GGA-PBEsol predicts that β-quartz GeO₂ has a cell volume V (9 atoms) of 147.8 Å³ and a volume per atom of 16.43 Å³.

GGA-PBEsol predicts that rhombohedral CdMgSTe [R3m] has a conventional cell volume (hexagonal axes) of 339.5 Å³ and a number of formula units Z of 3.

GGA-PBEsol predicts that NiCu2Zn [P4/mmm] has a unit cell volume (4 atoms) of 45.57 Å³ and a volume per atom of 11.39 Å³.

HSE06+D3 predicts that monoclinic HfI₂Cl₂ [P2/c] has a unit-cell volume of 330.6 Å³ and a number of formula units Z of 2.

r²SCAN predicts that chalcopyrite CdSnAs₂ has a cell volume of 454.4 Å³ and a number of formula units Z of 4.

GGA-PBEsol predicts that orthorhombic Mn₂W₃Sn intermetallic [Cmmm] has a unit cell volume (12 atoms) of 176.6 Å³.

rev-vdW-DF2 gives trigonal Hf₂Zr₂S₃Se₅ [P3m1] a unit cell volume of 286.8 Å³ and a number of formula units Z of 1.

r²SCAN predicts that trigonal Li₃Pd₂Cu intermetallic [P3̄m1] has a cell volume (6 atoms) of 81.12 Å³.

r²SCAN gives hexagonal praseodymium cadmium arsenide PrCd₃As₃ [P6₃/mmc] a cell volume of 366.5 Å³ and a number of formula units Z of 2.

r²SCAN gives K3Au4Te4 [P-6m2] a unit cell volume of 378.2 Å³ and a number of atoms in the cell of 11.

SevenNet-l3i5 (machine-learned potential) predicts that tetragonal ZnPb₄S₂Se₃ [I4̄m2] has a cell volume (20 atoms) of 699.7 Å³.

PET-MAD-S 1.6 (machine-learned potential) predicts that Sr6GeN2S [P4/mmm] has a conventional cell volume of 264.5 Å³ and a number of atoms in the cell of 10.

GGA-PBEsol gives hexagonal SiGe [P6̄m2] a unit-cell volume of 171.4 Å³, a number of formula units Z of 4 and a volume per atom of 21.42 Å³.

r²SCAN gives rhombohedral calcium palladium selenide Ca₂PdSe [R3̄m] a cell volume (hexagonal axes, 12 atoms) of 310.2 Å³ and a volume per atom of 25.85 Å³.

HSE predicts that orthorhombic cadmium beryllium selenide CdBe₂Se₃ [Cmc2₁] has a conventional cell volume (Z = 4) of 486.0 Å³.

MACE-MPA-0 (machine-learned potential) gives cubic ordered Cs₁.₅Rb₀.₅O [Pn3̄m] a unit-cell volume of 369.2 Å³, a number of atoms in the cell of 12 and a volume per atom of 30.77 Å³.

GGA-PBEsol gives Ga2SiSe [I-42d] a volume of the conventional unit cell of 367.2 Å³ and a number of formula units Z of 4.

PET-OMAD-S+D3(BJ) (machine-learned potential) gives monoclinic InSb₃STe₃Se₂ [Cm] a unit-cell volume (Z = 2) of 527.4 Å³.

GGA-PBEsol predicts that orthorhombic tin sulfide SnS₂ [Pbcn] has a unit-cell volume of 265.6 Å³ and a number of formula units Z of 4.

GGA-PBE predicts that trigonal Y₂Hf₄Mo₉Re₃ intermetallic [P3̄m1] has a conventional cell volume (18 atoms) of 332.1 Å³ and a volume per atom of 18.45 Å³.

r²SCAN gives KNaPa2O6 [R3] a volume of the conventional unit cell (hexagonal axes) of 470.4 Å³ and a number of formula units Z of 3.

GGA-PBEsol gives orthorhombic bismuth gallium aluminum selenide Bi₂Ga₂Al₂Se₉ [Pbam] a conventional cell volume (30 atoms) of 804.3 Å³ and a volume per atom of 26.81 Å³.

r²SCAN predicts that orthorhombic BaAgIn₄ intermetallic [Cmcm] has a conventional cell volume of 653.8 Å³ and a number of atoms in the cell of 24.

PBEsol+D3 gives hexagonal sodium fluoride NaF [P6₃/mmc] a volume of the unit cell (4 atoms) of 59.08 Å³.

HSE predicts that tetragonal VIr₅ intermetallic [P4/mmm] has a volume of the conventional unit cell of 82.85 Å³ and a number of atoms in the cell of 6.

r2SCAN+rVV10 gives tetragonal Cs₂USe₂Br₂ [I4/mmm] a volume of the unit cell (14 atoms) of 552.2 Å³ and a volume per atom of 39.44 Å³.

MACE-MPA-0+D3(BJ) (machine-learned potential) gives rhombohedral bismuth sulfide Bi₂S₃ [R3̄m] a conventional cell volume (hexagonal axes, Z = 3) of 387.4 Å³.

r²SCAN gives monoclinic Cu₅O₄F [C2/c] a unit cell volume (40 atoms) of 441.2 Å³.

r²SCAN gives vacancy-ordered double perovskite Cs2SnCl6 [Fm-3m] a cell volume V (36 atoms) of 1143 Å³.

r²SCAN predicts that monoclinic lithium strontium zinc silicide Li₂SrZn₂Si₂ [C2/m] has a unit cell volume of 258.7 Å³ and a number of formula units Z of 2.

PET-OMAD-S (machine-learned potential) gives orthorhombic ordered Ta₀.₅Nb₀.₅N [Pmma] a unit-cell volume of 83.51 Å³ and a number of atoms in the cell of 8.

r2SCAN+rVV10 gives orthorhombic C₃H₅Br₅NNb [Pna2₁] a cell volume V (60 atoms) of 1154 Å³.